tetragonal CsRb2CoO4 (I-4m2) by r²SCAN (remark: another spin order may be lower) -> magnetic moment per formula unit 4.0 μB
rock-salt SrS (Fm-3m) by r2SCAN+rVV10 -> net moment 0.00 μB/formula unit
tetragonal Eu4Zn7CuGa8 (I-42m) by HISS (remark: not the ground state) -> net moment per formula unit 28.20 μB
monoclinic SrMoO3 (C2/m) by r2SCAN+U -> magnetic moment 0.00 μB per formula unit
tetragonal BaZnSb2 (I4/mmm) by r2SCAN+rVV10 -> total magnetic moment 0.00 μB/formula unit
rhombohedral V4MoSe10 (R3m) by r2SCAN+rVV10 -> total spin moment 0.00 μB/formula unit
rhombohedral Li2CoMn3O8 (R3m) by r²SCAN -> total magnetic moment per formula unit 6.00 μB
Fe6AlGaSi4 (P6/mmm) by optPBE-vdW (remark: another spin order may be lower) -> net moment 8.03 μB/formula unit
monoclinic Pt2Se (P21/m) by r2SCAN+rVV10 -> net magnetic moment 0.00 μB/formula unit
triclinic Rb6CuSi2O8 (P-1) by r²SCAN -> total magnetic moment 0.00 μB per formula unit
rhombohedral EuB2Se4 (R-3) by PBE+U (remark: another spin order may be lower) -> net moment per formula unit 7.0 μB
cubic Na3SbSe4 (I-43m) by r2SCAN+rVV10 -> total spin moment 0.00 μB/formula unit
orthorhombic LiCoN (Pnma) by r2SCAN+rVV10 -> magnetic moment 0.00 μB per formula unit
La5Re2N9 (I4/mmm) by r²SCAN -> net moment 0.00 μB/formula unit
CaMgCo2Si2 (P-3m1) by PBEsol+SOC (remark: another spin order may be lower) -> total magnetic moment 0.59 μB per formula unit
monoclinic Rb3CuCd2F9 (C2/m) by r²SCAN -> net magnetic moment 0.00 μB/formula unit